Simulation summary

PtTl₂F₆ (P-3m1, trigonal), +1.5% strain applied along the [1-100] axis | DFT-PBEsol | reflectance R at λ = 589 nm 13.78 % | optical constant n at 589 nm 2.181 | extinction coefficient k at 589 nm 0.003 | optical constant n at 193 nm 2.687 | extinction coefficient k at 193 nm 1.097